Computed values

Calculations on WHfNa<sub>2</sub>O<sub>6</sub> (R-3) with HSE06 hybrid DFT yield a computed band gap of 3.89 eV. Calculations on Ba<sub>2</sub>GeSb<sub>4</sub>S<sub>10</sub> (P4<sub>2</sub>/mbc) with r²SCAN+rVV10 (remark: without LO-TO splitting) yield a highest zone-center phonon of 402 cm⁻¹. Calculations on an indium antisite on the germanium site (In<sub>Ge</sub>) in In<sub>2</sub>GeS<sub>4</sub> (Pnma) with r²SCAN with HSE06 band edges yield an emission width at 300 K (hole capture at charge -1) of 0.33 eV. Calculations on Cd<sub>7</sub>ZnSeTe<sub>7</sub> (Pmm2) with M06 yield a computed band gap of 1.69 eV. Calculations on MnNbP<sub>2</sub>O<sub>8</sub> (P2<sub>1</sub>/m) with r²SCAN+U yield an electron effective mass of 11.00 electron masses. With r²SCAN+rVV10 with HSE06 band edges, we obtain for L21 Co<sub>2</sub>FeAl (110) on top of cubic AlAs (110) (remark: this method failed a lab check: a barrier's change between two metals on one substrate) an electron barrier of 0.76 eV and a hole barrier of 1.22 eV. Calculations on the (001) surface plane of Bi<sub>2</sub>CaO<sub>4</sub> (C2/m) (18.3 Å film) with r2SCAN meta-GGA yield a surface ionization energy of 5.81 eV. With r²SCAN+rVV10 and r²SCAN, we obtain for Sc<sub>5</sub>CuTe<sub>8</sub> (F-43m) a strongest infrared line of 179 cm-1, a strongest infrared line's intensity of 3443 km/mol, a total infrared intensity of 5401 km/mol and a highest polar longitudinal frequency of 262 cm-1. With r²SCAN+rVV10 with HSE06 band edges, we obtain for the 2D heterostructure ZrNI/WSi<sub>2</sub>N<sub>4</sub> (remark: this method failed a lab check: barrier for holes) a hole barrier from the lower sheet into the upper of -0.332 eV. With r²SCAN0, we obtain for Au<sub>3</sub>Na<sub>2</sub>KAsP (P1) (remark: doubtful: it includes the strain energy of another functional's geometry) an energy relative to the R3m order of 0.850 meV/atom. Calculations on electron carriers in SnBa<sub>2</sub>OF<sub>6</sub> (Cc) with HSE06 + spin-orbit coupling yield a Seebeck coefficient at 600 K (doping 1e+18 per cm³) of -532 μV/K, a Seebeck coefficient at 600 K (doping 1e+19 per cm³) of -335 μV/K, a Seebeck coefficient at 600 K (doping 1e+20 per cm³) of -154 μV/K and a Seebeck coefficient at 600 K (doping 1e+21 per cm³) of -46 μV/K. Calculations on LaNiCuIn5 (Imm2) with r2SCAN meta-GGA yield a field gradient Vzz (La) of 7.49 ×10²¹ V/m², a field gradient's asymmetry (La) of 0.28, a quadrupole coupling size (La) of 37.3 MHz, a highest NQR line (La) of 7.93 MHz, a field gradient Vzz (Ni) of -0.35 ×10²¹ V/m² and a field gradient's asymmetry (Ni) of 0.36.